Computed values

Formula	Space group	Case	Functional	Remark	Result
LiBr (100) [Fm$\bar{3}$m]/Sb$_{2}$S$_{3}$ (100) [Pnma] junction	-	-	r2SCAN+rVV10	-	work of separation 0.247 J/m²; shortest distance across 2.66 Å; interface dipole 0.222 eV
ordered SnTe$_{0.75}$Se$_{0.25}$	C2, monoclinic	-	DFT-r2SCAN	-	energy of formation -0.12 eV per atom
silver sodium indium bromide (Ag$_{2}$NaInBr$_{4}$)	P2/m, monoclinic	-	DFT-PBEsol	-	energy of formation -0.76 eV per atom
intermetallic Mg$_{3}$Pd$_{6}$Ag$_{2}$Au	C2/m, monoclinic	+1.6% biaxial strain in the (001) plane, other dimensions held	DFT-r2SCAN	without LO-TO splitting	top optical phonon 233 cm⁻¹
C$_{30}$H$_{10}$F$_{6}$N$_{2}$O$_{4}$S$_{2}$	P2$_{1}$/c, monoclinic	at 2 GPa	r2SCAN+D3(BJ)	-	lowest optical phonon at the zone centre (negative if imaginary) 43.26 cm⁻¹
Au5Al	C2/m	-	DFT-r2SCAN	-	nearest neighbours (Au–Al) 2.61 Å; nearest neighbours (Au–Au) 2.82 Å
intermetallic Y$_{2}$AgAl$_{8}$	P4/mmm, tetragonal	-	DFT-r2SCAN	metallic, and in good metals electrons carry most of the heat	bulk over shear modulus 1.52; longitudinal sound speed 6.14 km/s; transverse sound speed 3.63 km/s; mean sound speed 4.02 km/s; Debye temperature 449 K; minimum lattice thermal conductivity 1.0 W/(m K)
Ba$_{3}$Se$_{4}$I$_{2}$	C2/c, monoclinic	(110) slab, top layer BaI, then Se, from the bulk band edges	r2SCAN+rVV10	-	surface electron affinity 2.43 eV